Task: estimate the MACE-MPA-0 (machine-learned potential) result for Ti3W3Ge2Si [P-62m].
Answer: unit-cell volume 139.8 Å³, number of atoms in the cell 9 and volume per atom 15.53 Å³

Task: estimate the r2SCAN result for Zr3SnO8 [I-42m].
Answer: unit-cell volume (24 atoms) 273.6 Å³

Q: What does r²SCAN+D3(BJ)-ATM give for ZrNb2N [P4/nmm]?
A: The unit-cell volume (8 atoms) is 122.1 Å³ and the volume per atom is 15.26 Å³.

Q: What does r2SCAN give for TiPd3Si5 [Imm2]?
A: The unit-cell volume is 291.8 Å³ and the number of formula units Z is 2.

Q: What does PBE give for zinc-blende InAs [F-43m]?
A: The unit-cell volume (8 atoms) is 235.3 Å³.

Task: estimate the LDA result for Ti7W6O30 [P3].
Answer: unit-cell volume 518.7 Å³, number of formula units Z 1 and volume per atom 12.06 Å³

Q: What does HSE06 give for Ba4SrTe5 [I4/mmm]?
A: The unit-cell volume is 850.8 Å³, the number of formula units Z is 2 and the volume per atom is 42.54 Å³.

Q: What does PET-OMAD-S (machine-learned potential) give for Cs2AgBiF6 [Fm-3m]?
A: The unit-cell volume (Z = 4) is 805.4 Å³.

Q: What does PBEsol give for MnCo4Ni4 [I4/mmm]?
A: The unit-cell volume (Z = 2) is 190.7 Å³.

Task: estimate the MACE-MPA-0 (machine-learned potential) result for Cs2NaTa3O9 [P-3m1].
Answer: unit-cell volume 206.0 Å³ and number of formula units Z 1

Q: What does PBEsol give for HfZr3B4 [Cm]?
A: The unit-cell volume is 208.8 Å³ and the number of atoms in the cell is 16.

Task: estimate the r²SCAN+rVV10 result for TiRuPtAl [I-4m2].
Answer: unit-cell volume 114.0 Å³, number of formula units Z 2 and volume per atom 14.25 Å³

Task: estimate the vdW-DF2 result for Sr3VN3 [Cmcm].
Answer: unit-cell volume 554.3 Å³, number of atoms in the cell 28 and volume per atom 19.80 Å³

Task: estimate the r2SCAN result for Sr2CaMg6 [P6/mmm].
Answer: unit-cell volume (9 atoms) 283.1 Å³

Q: What does r2SCAN give for W22N23 [Cmmm]?
A: The unit-cell volume is 1034 Å³ and the number of atoms in the cell is 90.

Q: What does PBE give for Ir3NiGe2Si2 [Pm]?
A: The unit-cell volume (Z = 1) is 118.6 Å³ and the volume per atom is 14.83 Å³.